First-principles data

HSE06 predicts that a B–Si defect pair (BGa–SiGa) in gallium nitride GaN has a complex binding energy (E_F at the VBM, > 0 is attractive) of -0.12 eV, a complex binding energy (E_F at midgap, > 0 is attractive) of -0.07 eV, a complex binding energy (E_F at the CBM, > 0 is attractive) of -0.07 eV and a complex binding energy (neutral pair from neutral constituents, > 0 is attractive) of -0.07 eV.

HSE06 gives a Mg–Si defect pair (MgGa–SiGa) in gallium arsenide GaAs a complex binding energy (Mg_Ga^{-1} + Si_Ga^{+1} ⇌ (Mg_Ga–Si_Ga)^{0}, > 0 is attractive) of 0.32 eV.

HSE06 gives a Mg–Sr defect pair (MgHf–SrHf) in monoclinic HfO2 (remark: the host may rearrange around Mg_Hf–Sr_Hf(+1); a lower state of Mg_Hf–Sr_Hf(+1) may be missing; the host may rearrange around Mg_Hf(+2); the host may rearrange around Sr_Hf(+2)) a complex binding energy (Fermi level at the host's own trapped hole's level, > 0 is attractive) of 0.59 eV.

HSE06 gives a C–C defect pair (CO–CO) in alpha-Al2O3 (remark: C_O–C_O(+6) may not be converged; a level of C_O–C_O may be missing) a complex binding energy (C_O^{+3} + C_O^{+3} ⇌ (C_O–C_O)^{+6}, > 0 is attractive) of 0.20 eV.

PBE0 gives a F–H defect pair (F_O–H_i) in monoclinic ZrO2 in P21/c a complex binding energy (F_O^{+1} + H_i^{+1} ⇌ (F_O–H_i)^{+2}, > 0 is attractive) of -0.11 eV and a complex binding energy (F_O^{+1} + H_i^{-1} ⇌ (F_O–H_i)^{0}, > 0 is attractive) of 0.36 eV.

HSE06 gives a Si–H defect pair (Si_Ga–H_i) in indium gallium zinc oxide InGaZnO4 in P2/m (an ordered alloy) a complex binding energy (E_F at the VBM, > 0 is attractive) of -0.14 eV, a complex binding energy (E_F at midgap, > 0 is attractive) of -0.14 eV, a complex binding energy (E_F at the CBM, > 0 is attractive) of -0.14 eV and a complex binding energy (neutral pair from neutral constituents, > 0 is attractive) of -0.14 eV.

HSE06 predicts that a B–Mg defect pair (BSi–MgSi) in alpha-quartz SiO2 (remark: the host may rearrange around Mg_Si(0)) has a complex binding energy (B_Si^{0} + Mg_Si^{0} ⇌ (B_Si–Mg_Si)^{0}, > 0 is attractive) of 2.96 eV and a complex binding energy (B_Si^{-1} + Mg_Si^{0} ⇌ (B_Si–Mg_Si)^{-1}, > 0 is attractive) of 1.59 eV.

HSE06 gives a Li–H defect pair (Li_Mg–H_i) in magnesium oxide MgO a complex binding energy (Li_Mg^{-1} + H_i^{+1} ⇌ (Li_Mg–H_i)^{0}, > 0 is attractive) of 1.23 eV and a complex binding energy (Li_Mg^{-1} + H_i^{-1} ⇌ (Li_Mg–H_i)^{-2}, > 0 is attractive) of -0.31 eV.

r²SCAN predicts that a Sn–H defect pair (Sn_Zn–H_i) in zinc oxide ZnO (remark: Sn_Zn–H_i(+3) is lower with its parts further apart) has a complex binding energy (Sn_Zn^{+2} + H_i^{+1} ⇌ (Sn_Zn–H_i)^{+3}, > 0 is attractive) of -0.95 eV.

HSE06 gives Se on P's site next to Sn on In's site in zinc-blende InP in F-43m a complex binding energy (Se_P^{+1} + Sn_In^{+1} ⇌ (Se_P–Sn_In)^{+2}, > 0 is attractive) of -0.53 eV, a complex binding energy (Se_P^{+1} + Sn_In^{+1} + e⁻ ⇌ (Se_P–Sn_In)^{+1}, > 0 is attractive) of -0.42 eV and a complex binding energy (Se_P^{+1} + Sn_In^{+1} + 2 e⁻ ⇌ (Se_P–Sn_In)^{0}, > 0 is attractive) of -0.34 eV.

r²SCAN predicts that Sn on Ge's site next to a vacancy of Ge in zinc-blende SiGe in F-43m (an ordered alloy) (remark: Sn_Ge–v_Ge(-2) can rearrange into a lower defect; Sn_Ge(0) can rearrange into a lower defect; v_Ge(-2) can rearrange into a lower defect) has a complex binding energy (Sn_Ge^{0} + V_Ge^{-2} ⇌ (Sn_Ge–V_Ge)^{-2}, > 0 is attractive) of 0.26 eV.

HSE06 predicts that Zn on Cu's site next to interstitial H in Cu2O in Pn-3m has a complex binding energy (E_F at the VBM, > 0 is attractive) of -0.33 eV, a complex binding energy (E_F at midgap, > 0 is attractive) of 0.70 eV and a complex binding energy (neutral pair from neutral constituents, > 0 is attractive) of 1.06 eV.

PBE0 predicts that a C–Y defect pair (CN–YAl) in aluminum nitride AlN (remark: C_N–Y_Al(+4) may not be converged; C_N(+4) may not be converged) has a complex binding energy (C_N^{+4} + Y_Al^{0} ⇌ (C_N–Y_Al)^{+4}, > 0 is attractive) of 1.38 eV.

HSE06 gives Si on B's site next to a vacancy of B in BN in F-43m (remark: v_B(-3) may not be converged) a complex binding energy (E_F at the CBM, > 0 is attractive) of 2.50 eV.

PBE0 predicts that an Al–Sc defect pair (AlHf–ScHf) in ordered Hf0.5Zr0.5O2 in Pc (an ordered alloy) (remark: the host may rearrange around Al_Hf–Sc_Hf(+1); the host may rearrange around Al_Hf(+1)) has a complex binding energy (Al_Hf^{+1} + Sc_Hf^{0} ⇌ (Al_Hf–Sc_Hf)^{+1}, > 0 is attractive) of 1.47 eV.

HSE06 gives a Mg–vacancy defect pair (MgAl–VAl) in rhombohedral LaAlO3 (remark: the host may rearrange around Mg_Al–v_Al(0); the host may rearrange around v_Al(+1); a level of Mg_Al–v_Al may be missing) a complex binding energy (Mg_Al^{-1} + V_Al^{+1} ⇌ (Mg_Al–V_Al)^{0}, > 0 is attractive) of 1.14 eV.

PBE0 gives B on Si's site next to P on Si's site in HfSiO4 in I41/amd (remark: some electrons of B_Si–P_Si(-4) may be the host's own; B_Si–P_Si(-4) may not be converged; some electrons of P_Si(-3) may be the host's own) a complex binding energy (B_Si^{-1} + P_Si^{-3} ⇌ (B_Si–P_Si)^{-4}, > 0 is attractive) of -0.53 eV.

HSE06 predicts that a Zn–H defect pair (Zn_Sn–H_i) in cassiterite (SnO2) (remark: the host may rearrange around Zn_Sn–H_i(+1)) has a complex binding energy (Zn_Sn^{0} + H_i^{+1} ⇌ (Zn_Sn–H_i)^{+1}, > 0 is attractive) of 0.86 eV.

HSE06 predicts that F on O's site next to Y on Zr's site in ZrSiO4 in I41/amd has a complex binding energy (E_F at the VBM, > 0 is attractive) of 0.26 eV, a complex binding energy (E_F at midgap, > 0 is attractive) of 0.56 eV and a complex binding energy (neutral pair from neutral constituents, > 0 is attractive) of 6.05 eV.

HSE06 predicts that a F–Si defect pair (FO–SiIn) in bixbyite In2O3 has a complex binding energy (F_O^{+1} + Si_In^{+1} ⇌ (F_O–Si_In)^{+2}, > 0 is attractive) of 0.20 eV.

HSE06 predicts that Se on Si's site next to Se on Si's site in diamond cubic Si in Fd-3m has a complex binding energy (E_F at the VBM, > 0 is attractive) of 0.60 eV, a complex binding energy (E_F at midgap, > 0 is attractive) of 1.67 eV, a complex binding energy (E_F at the CBM, > 0 is attractive) of 1.71 eV and a complex binding energy (neutral pair from neutral constituents, > 0 is attractive) of 1.71 eV.

r²SCAN predicts that a Mg–Sn defect pair (MgC–SnC) in diamond (C) has a complex binding energy (Mg_C^{+1} + Sn_C^{0} ⇌ (Mg_C–Sn_C)^{+1}, > 0 is attractive) of 4.90 eV, a complex binding energy (Mg_C^{0} + Sn_C^{0} ⇌ (Mg_C–Sn_C)^{0}, > 0 is attractive) of 5.28 eV, a complex binding energy (Mg_C^{-1} + Sn_C^{0} ⇌ (Mg_C–Sn_C)^{-1}, > 0 is attractive) of 2.87 eV and a complex binding energy (Mg_C^{-2} + Sn_C^{0} ⇌ (Mg_C–Sn_C)^{-2}, > 0 is attractive) of 0.72 eV.

HSE06 predicts that a Bi–O defect pair (Bi_Ge–O_i) in Ge has a complex binding energy (E_F at the VBM, > 0 is attractive) of -0.03 eV, a complex binding energy (E_F at midgap, > 0 is attractive) of -0.03 eV and a complex binding energy (neutral pair from neutral constituents, > 0 is attractive) of -0.03 eV.

HSE06 predicts that interstitial H next to interstitial H in cubic Y2O3 in Ia-3 has a complex binding energy (Fermi level at the host's own trapped hole's level, > 0 is attractive) of -0.24 eV, a complex binding energy (E_F at midgap, > 0 is attractive) of -0.24 eV, a complex binding energy (E_F at the CBM, > 0 is attractive) of -0.32 eV and a complex binding energy (neutral pair from neutral constituents, > 0 is attractive) of 3.80 eV.

HSE06 predicts that a P–H defect pair (P_Te–H_i) in cadmium telluride CdTe has a complex binding energy (E_F at midgap, > 0 is attractive) of 1.32 eV, a complex binding energy (E_F at the CBM, > 0 is attractive) of 0.97 eV and a complex binding energy (neutral pair from neutral constituents, > 0 is attractive) of 2.83 eV.

HSE06 predicts that a Mg–N defect pair (MgSi–NC) in 4H-SiC in P63mc has a complex binding energy (Mg_Si^{0} + N_C^{+1} ⇌ (Mg_Si–N_C)^{+1}, > 0 is attractive) of 1.18 eV, a complex binding energy (Mg_Si^{-1} + N_C^{+1} ⇌ (Mg_Si–N_C)^{0}, > 0 is attractive) of 1.58 eV and a complex binding energy (Mg_Si^{-2} + N_C^{+1} ⇌ (Mg_Si–N_C)^{-1}, > 0 is attractive) of 2.04 eV.

HSE06 predicts that Ca on Ga's site next to In on Ga's site in β-Ga2O3 in C2/m has a complex binding energy (Ca_Ga^{+1} + In_Ga^{0} ⇌ (Ca_Ga–In_Ga)^{+1}, > 0 is attractive) of 0.05 eV, a complex binding energy (Ca_Ga^{0} + In_Ga^{0} ⇌ (Ca_Ga–In_Ga)^{0}, > 0 is attractive) of 0.03 eV and a complex binding energy (Ca_Ga^{-1} + In_Ga^{0} ⇌ (Ca_Ga–In_Ga)^{-1}, > 0 is attractive) of 0.02 eV.

r²SCAN gives a Zn–vacancy defect pair (ZnGa–VSb) in gallium antimonide GaSb (remark: the host may rearrange around Zn_Ga–v_Sb(-2); v_Sb(-1) can rearrange into a lower defect; v_Sb can rearrange into a lower defect) a complex binding energy (Zn_Ga^{-1} + V_Sb^{-1} ⇌ (Zn_Ga–V_Sb)^{-2}, > 0 is attractive) of 0.28 eV.

r²SCAN gives a vacancy–H defect pair (V_Sc–H_i) in cubic Sc2O3 in Ia-3 (remark: the host may rearrange around v_Sc–H_i(+2); the host may rearrange around v_Sc(+1)) a complex binding energy (V_Sc^{+1} + H_i^{+1} ⇌ (V_Sc–H_i)^{+2}, > 0 is attractive) of 0.85 eV.

HSE06 predicts that F on O's site next to interstitial H in Si2N2O in Cmc21 has a complex binding energy (F_O^{+1} + H_i^{+1} ⇌ (F_O–H_i)^{+2}, > 0 is attractive) of -0.91 eV and a complex binding energy (F_O^{-1} + H_i^{-1} ⇌ (F_O–H_i)^{-2}, > 0 is attractive) of 0.19 eV.

r²SCAN gives a B–Hf defect pair (BSi–HfSi) in β-Si3N4 a complex binding energy (B_Si^{0} + Hf_Si^{0} ⇌ (B_Si–Hf_Si)^{0}, > 0 is attractive) of 0.46 eV and a complex binding energy (B_Si^{-1} + Hf_Si^{0} ⇌ (B_Si–Hf_Si)^{-1}, > 0 is attractive) of 0.38 eV.